First-principles data

1. orthorhombic BaCuSi3Sr in Fmmm: r²SCAN Vzz(Ba) 7.06 ×10²¹ V/m², quadrupole asymmetry parameter for barium 0.81, Ba quadrupolar coupling constant CQ (absolute value) 40.3 MHz, maximum barium nuclear quadrupole resonance (NQR) frequency 22.3 MHz, Vzz(Sr) -1.80 ×10²¹ V/m², quadrupole asymmetry parameter for strontium 0.25
2. orthorhombic CaCuIrLa in Amm2: r²SCAN Vzz(Ca) 1.49 ×10²¹ V/m², quadrupole asymmetry parameter for calcium 0.53, Ca quadrupolar coupling constant CQ (absolute value) 1.47 MHz, maximum calcium nuclear quadrupole resonance (NQR) frequency 0.305 MHz, Vzz(La) -3.86 ×10²¹ V/m²